Simulation summary

We ran PBEsol on ScInGaN3 [P3m1] (+0.75% biaxial strain in the (0001) plane) (remark: doubtful) and found that its direction-averaged in-plane stress σip (positive for tension) is 3.531 GPa.
We ran PBE on rhombohedral LaFeO₃ [R3̄c] (-4.5% biaxial strain in the (0001) plane, other dimensions held) and found that its direction-averaged in-plane stress σip (positive for tension) is -13.01 GPa.